First-principles data

Bi2RuO7 [C2/c] by r2SCAN+rVV10 => net spin moment 0.00 Bohr magnetons per atom
ThCr2Si2-type PuCo2Si2 by r2SCAN => net spin moment 0.00 Bohr magnetons per atom
ScTi2O5 [Cmcm, No. 63] by r2SCAN => net spin moment 0.00 Bohr magnetons per atom
Ra2Os7O18 [P-1, No. 2] by r2SCAN => net spin moment 0.05 Bohr magnetons per atom
Cu2In3Ge [P-4m2, No. 115] by r2SCAN => net spin moment 0.00 Bohr magnetons per atom
InAs3O9 [P21/c, No. 14] by HSEsol => net spin moment 0.00 Bohr magnetons per atom
Ga4GeS4 [Pa-3, No. 205] by r2SCAN => net spin moment 0.00 Bohr magnetons per atom
Cu3Co [R-3m, No. 166] by TM => net spin moment 0.41 Bohr magnetons per atom
Ba2GdAlSe5 [P-1, No. 2] by r2SCAN+rVV10 => net spin moment 0.00 Bohr magnetons per atom
Hf2SnO5 [R3m, No. 160] by r2SCAN+rVV10 => net spin moment 0.00 Bohr magnetons per atom
Ba8Ag3Au2 [Cmmm, No. 65] by r2SCAN => net spin moment 0.04 Bohr magnetons per atom
FeCu12In3 [P4/mmm, No. 123], +1.5% uniaxial strain along [100] by r2SCAN => net spin moment 0.18 Bohr magnetons per atom
Li3Sc2PuS6 [C2/m, No. 12] by r2SCAN => net spin moment 0.00 Bohr magnetons per atom
Ta2S9 [P-1, No. 2] by r2SCAN+rVV10 => net spin moment 0.00 Bohr magnetons per atom
LaTiOsO6 [P312, No. 149] by r2SCAN => net spin moment 0.00 Bohr magnetons per atom
NdNiAl2 [Cmcm, No. 63], +2% uniaxial strain along [001] by PBEsol => net spin moment 0.92 Bohr magnetons per atom
YScNi [C2/m, No. 12] by r2SCAN => net spin moment 0.11 Bohr magnetons per atom
KPbCrF6 [P-31c, No. 163] by r2SCAN+U => net spin moment 0.33 Bohr magnetons per atom
Ni5Cu [P4/mmm, No. 123] by r2SCAN => net spin moment 0.57 Bohr magnetons per atom
LiCaBr3Cl2 [Pnma, No. 62] by r2SCAN => net spin moment 0.00 Bohr magnetons per atom
Sr2HgNpS5 [Cmc21] by r2SCAN+rVV10 => net spin moment 0.33 Bohr magnetons per atom
BaAgSF [P4/nmm, No. 129] by r2SCAN => net spin moment 0.00 Bohr magnetons per atom
Nb5Ni4P4 [I4/m, No. 87] by r2SCAN => net spin moment 0.00 Bohr magnetons per atom
Li2CuUSe4 [P2/m] by r2SCAN => net spin moment 0.00 Bohr magnetons per atom